First-principles data

Formula & Symmetry & observed & Theory & Heat capacity at constant volume (50 K) [J/(mol K)] & Heat capacity at constant volume (100 K) [J/(mol K)] & Heat capacity at constant volume (200 K) [J/(mol K)] & Heat capacity at constant volume (298 K) [J/(mol K)] & Heat capacity at constant volume (600 K) [J/(mol K)] & Heat capacity at constant volume (1000 K) [J/(mol K)] \\
\hline
Ruddlesden-Popper K$_{3}$Ni$_{2}$F$_{7}$ & - & - & r²SCAN+U & 58 & 151 & 236 & 266 & 290 & 296 \\
L12 Ni$_{3}$Sn & Pm$\bar{3}$m & Ni3Sn (P63/mmc): heat capacity 23.84 cal/(mol K) (300 K) & DFT (r2SCAN) & 21.6 & 60.0 & 86.8 & 93.6 & 98.0 & 99.2 \\
Cs3Fe2F9 & P63/mmc & - & r²SCAN+U & 109 & 192 & 273 & 308 & 337 & 344 \\
K3DySi2O7 & P63/mcm, No. 193 & - & DFT (r2SCAN) & 57 & 130 & 203 & 242 & 294 & 312 \\
BaSnTe$_{2}$ & P2$_{1}$/c & - & r²SCAN+rVV10 & 61.2 & 86.4 & 96.0 & 98.0 & 99.2 & 99.6 \\
TlGeS2 & Pnma & - & r²SCAN+rVV10 & 42.0 & 64.8 & 85.2 & 92.4 & 97.6 & 99.2 \\
Ba$_{2}$CeSbO$_{6}$ & C2/m & - & r²SCAN+U & 57 & 115 & 178 & 208 & 237 & 245 \\
Al$_{4}$SiC$_{4}$ & P6$_{3}$mc & - & DFT (r2SCAN) & 4.5 & 33.3 & 97.2 & 141.3 & 196.2 & 213.3 \\
FeC$_{6}$H$_{2}$O$_{4}$N$_{2}$·2H$_{2}$O & P$\bar{1}$ & - & r²SCAN+rVV10 & 40 & 97 & 178 & 239 & 361 & 433 \\
Zr(NH$_{3}$)F$_{4}$ & P$\bar{1}$ & - & r²SCAN+rVV10 & 19.8 & 58.5 & 113.4 & 140.4 & 173.7 & 191.7 \\
ZrCu2P2 & P-3m1 & - & DFT (r2SCAN) & 27.0 & 65.5 & 100.5 & 112.5 & 121.5 & 123.5 \\
In$_{2}$TeS$_{2}$ & I4$_{1}$md & - & r²SCAN+rVV10 & 48.0 & 78.5 & 107.0 & 116.0 & 122.5 & 124.0 \\